DFT results

When Pd3Au3In2 (space group Pmmm) (-1.5% uniaxial strain along [001]) is calculated with PBEsol+DMFT, the linear specific heat coefficient γ is 5.944 mJ/(mol K²).
When monoclinic EuGa₂O(BO₃)₂ (space group C2, No. 5) is calculated with r2SCAN, the hull distance is 61 meV atom⁻¹, the crystal binding energy relative to isolated atoms is 5.85 eV/atom, the DOS at the Fermi level is 0.10 per eV per atom, the band value of the electronic specific heat coefficient is 3.0 mJ/(mol K²) and the crystallographic density Dx is 4.15 g/cm³.
We ran r2SCAN+rVV10 on monoclinic Rb₂Ce₂PuS₆ (space group C2/m, No. 12) and found that its crystal binding energy relative to isolated atoms is 4.99 eV/atom, its DOS at the Fermi level is 1.18 per eV per atom, its band value of the electronic specific heat coefficient is 30.7 mJ/(mol K²), its crystallographic density Dx is 4.32 g/cm³ and its formation energy E_f calculated with spin–orbit coupling (SOC) is -2.036 eV/atom.
When hexagonal BaY₂Si₆ (space group P6/mmm, No. 191) is calculated with r2SCAN, the hull distance is 159 meV atom⁻¹, the crystal binding energy relative to isolated atoms is 4.68 eV/atom, the DOS at the Fermi level is 0.48 per eV per atom, the band value of the electronic specific heat coefficient is 10.17 mJ/(mol K²) and the crystallographic density Dx is 4.24 g/cm³.